DFT results

DFT (r2SCAN) predicts that B4Ge2Hf3 [P-3m1, no. 164] has a volume of the unit cell of 115.5 Å³ and a number of atoms in the cell of 9.